Computed values

| Crystal | Method | Remark | Cahill-Pohl minimum thermal conductivity at 300 K [W/(m K)] | Cahill-Pohl minimum thermal conductivity at high temperature [W/(m K)] | Longitudinal speed of sound [km/s] | Transverse speed of sound [km/s] |
|---|---|---|---|---|---|---|
| Se40Ge24Te21Sb15 glass | r2SCAN+rVV10 | a learned potential made the glass; its conductivities tend to be high | 0.26 | 0.26 | 2.27 | 1.21 |
| amorphous Zr64Lu18La13Hf5 oxide | r2SCAN+rVV10 | a learned potential made the glass | 0.91 | 1.0 | 5.06 | 2.64 |
| HfO2-ZrO2-La2O3 glass (40.8 mol% ZrO2 and 4.7 mol% La2O3, balance HfO2) | r2SCAN+rVV10 | a learned potential made the glass | 0.93 | 1.0 | 4.99 | 2.60 |
| SiO2-Y2O3-MgO glass (22 mol% Y2O3 and 11 mol% MgO, balance SiO2) | r2SCAN+rVV10 | a learned potential made the glass | 1.1 | 1.2 | 5.77 | 3.27 |